hexagonal Ba3 N1 P1 [P6_3/mmc]
functional: r²SCAN+rVV10
remark: elastically unstable
density: 5.25 g/cm³

tetragonal Pd2 Sr1 Zn2 [I4/mmm]
functional: r²SCAN
density: 7.19 g/cm³
energy above competing phases: 50 meV/atom
cohesive energy: 3.15 eV/atom
states at Fermi level: 0.31 per eV per atom